First-principles data

According to r2SCAN, Sc6RhCu2 (Immm) has a states at the Fermi level per eV per atom of its element (Sc 3d) of 0.82, a states at the Fermi level per eV per atom of its element (Rh 4d) of 0.13 and a states at the Fermi level per eV per atom of its element (Cu 3d) of 0.089.

According to r2SCAN, ZrCrNi4 (F-43m) has a states at the Fermi level per eV per atom of its element (Zr 4d) of 0.46, a states at the Fermi level per eV per atom of its element (Cr 3d) of 0.62 and a states at the Fermi level per eV per atom of its element (Ni 3d) of 0.60.